{"formula": "P6/mmm TaB2(10-11) on P63/mmc ScTe(10-10)", "xc": "r2SCAN+rVV10", "work of separation [J/m²]": 1.11, "shortest distance across [Å]": 2.32, "contact potential [eV]": 0.90}
{"formula": "NaCl(110)–Ni(111) interface", "xc": "r2SCAN+rVV10", "remark": "this method failed a lab check: a work of adhesion's change between two substrates", "work of separation [J/m²]": 0.65, "work of adhesion (at most twice the metal's surface energy) [J/m²]": 0.65, "contact angle [degrees]": 138}
{"formula": "cubic InSb(110)/tetragonal CuGaS2(110)", "xc": "r2SCAN+rVV10", "work of separation [J/m²]": 0.351, "shortest distance across [Å]": 2.59, "interface dipole [eV]": -0.705}
{"formula": "Pm-3m RuAl(100) on P63/mmc InGaO3(0001), fit 4", "xc": "r2SCAN+rVV10", "remark": "this method failed a lab check: work of separation", "work of separation [J/m²]": 2.32}
{"formula": "tetragonal VNi3(001)/rhombohedral LaCuO3(01-12)", "xc": "r2SCAN+rVV10", "work of separation [J/m²]": 6.31, "shortest distance across [Å]": 1.71, "contact potential [eV]": -1.55}
{"formula": "Fm-3m Co2FeAl(110) on Pm-3m KMgH3(110)", "xc": "r2SCAN+rVV10", "remark": "this method failed a lab check: work of separation", "work of separation [J/m²]": 1.36}
{"formula": "hexagonal MoTe2(0001)/rhombohedral GaF3(0001)", "xc": "r2SCAN+rVV10", "work of separation [J/m²]": 0.126, "shortest distance across [Å]": 3.05, "interface dipole [eV]": -1.16}
{"formula": "hexagonal Ho(10-10)/tetragonal Ba2HfS4(001)", "xc": "r2SCAN+rVV10", "remark": "this method failed a lab check: work of separation", "work of separation [J/m²]": 1.17}
{"formula": "orthorhombic Co2Si(001)/columbite MgNb2O6(010)", "xc": "r2SCAN+rVV10", "remark": "this method failed a lab check: work of separation", "work of separation [J/m²]": 1.32}
{"formula": "cubic ZrRh3(100)/cubic BaZrO3(100)", "xc": "r2SCAN+rVV10", "remark": "this method failed a lab check: work of separation", "work of separation [J/m²]": 1.74}
{"formula": "TiSi2(001) [Fddd]/hexagonal CdS(0001)A", "xc": "r2SCAN+rVV10", "remark": "this method failed a lab check: work of separation", "work of separation [J/m²]": 1.34}
{"formula": "rhombohedral Ni3Se2(10-11)/γ′-Cu3Al(021)", "xc": "r2SCAN+rVV10", "work of separation [J/m²]": 1.61, "shortest distance across [Å]": 2.34, "contact potential [eV]": -0.111}
{"formula": "tetragonal CoPt(101)/hexagonal HfB2(0001)", "xc": "r2SCAN+rVV10", "work of separation [J/m²]": 5.29, "shortest distance across [Å]": 2.57, "contact potential [eV]": 0.215}
{"formula": "R-3m NaLuS2(0001) on F-43m GaP(111)B", "xc": "r2SCAN+rVV10", "work of separation [J/m²]": 0.937, "shortest distance across [Å]": 2.41, "interface dipole [eV]": -2.80}
{"formula": "Fm-3m BaO(100) on I-42d CuGaSe2(101)", "xc": "r2SCAN+rVV10", "work of separation [J/m²]": 0.56, "shortest distance across [Å]": 1.85, "interface dipole [eV]": -1.79}
{"formula": "perovskite NdScO3(100)/tetragonal AlGaAs2(112) [zincblende (110)]", "xc": "r2SCAN+rVV10", "work of separation [J/m²]": 1.72, "shortest distance across [Å]": 1.78, "interface dipole [eV]": -1.33}
{"formula": "4H SiC(11-20)/orthorhombic AlGaN2(100) [wurtzite (11-20)], coincidence cell 2", "xc": "r2SCAN+rVV10", "work of separation [J/m²]": 4.53, "shortest distance across [Å]": 1.78, "interface dipole [eV]": 1.16}
{"formula": "YPO4(100)–Mo(110) interface", "xc": "r2SCAN+rVV10", "remark": "this method failed a lab check: a work of adhesion's change between two substrates", "work of separation [J/m²]": 1.03, "work of adhesion (at most twice the metal's surface energy) [J/m²]": 1.03, "contact angle [degrees]": 134}
{"formula": "F-43m BP(111)B on Pbam Ca2SnO4(010)", "xc": "r2SCAN+rVV10", "work of separation [J/m²]": 2.86, "shortest distance across [Å]": 1.37, "interface dipole [eV]": 1.29}
{"formula": "cubic LuPd(110)/cubic ZnSe(110)", "xc": "r2SCAN+rVV10", "remark": "this method failed a lab check: work of separation", "work of separation [J/m²]": 1.46}
{"formula": "tetragonal Pd4Se(001)/pyrite-type PdAs2(100)", "xc": "r2SCAN+rVV10", "work of separation [J/m²]": 2.67, "shortest distance across [Å]": 2.38, "contact potential [eV]": -0.364}
{"formula": "δ-ZnCl2(010)/rhombohedral NaYS2(10-14)", "xc": "r2SCAN+rVV10", "work of separation [J/m²]": 0.55, "shortest distance across [Å]": 2.28, "interface dipole [eV]": 1.64}
{"formula": "rhombohedral BiFeO3(11-20)/cubic ZnS(110)", "xc": "r2SCAN+rVV10", "work of separation [J/m²]": 1.04, "shortest distance across [Å]": 1.98, "interface dipole [eV]": -0.49}
{"formula": "β-Ta2N(10-10)/chalcopyrite CuBS2(101)", "xc": "r2SCAN+rVV10", "remark": "this method failed a lab check: work of separation", "work of separation [J/m²]": 2.82}
{"formula": "tetragonal CdZnTe2(100) [zincblende (110)]/monoclinic ZnAs2(010)", "xc": "r2SCAN+rVV10", "work of separation [J/m²]": 0.194, "shortest distance across [Å]": 2.68, "interface dipole [eV]": 0.0528}
{"formula": "trigonal La2O2S(01-11)/cubic GaP(110)", "xc": "r2SCAN+rVV10", "work of separation [J/m²]": 0.631, "shortest distance across [Å]": 1.89, "interface dipole [eV]": -0.842}
{"formula": "tetragonal ZnSnP2(110)/tetragonal AlInP2(100) [zincblende (110)]", "xc": "r2SCAN+rVV10", "work of separation [J/m²]": 2.04, "shortest distance across [Å]": 2.36, "interface dipole [eV]": -0.00146}
{"formula": "cubic HoTe(100)/rhombohedral Ni3Se2(10-11)", "xc": "r2SCAN+rVV10", "work of separation [J/m²]": 1.52, "shortest distance across [Å]": 2.83, "contact potential [eV]": -1.15}
{"formula": "trigonal ZrS2(0001)/hexagonal MoS2(0001)", "xc": "r2SCAN+rVV10", "work of separation [J/m²]": 0.29, "shortest distance across [Å]": 3.41, "interface dipole [eV]": 0.08}
{"formula": "α2-Ti3Al(0001)/α-BaCu2S2(100)", "xc": "r2SCAN+rVV10", "remark": "this method failed a lab check: work of separation", "work of separation [J/m²]": 3.23}
{"formula": "monoclinic XeF4(100)/hexagonal Si3N4(11-20)", "xc": "r2SCAN+rVV10", "work of separation [J/m²]": 3.98, "shortest distance across [Å]": 1.57, "interface dipole [eV]": 2.01}
{"formula": "cubic FeCo(110)/fcc Ag(110)", "xc": "r2SCAN+rVV10", "work of separation [J/m²]": 2.83, "shortest distance across [Å]": 2.62, "contact potential [eV]": 0.746}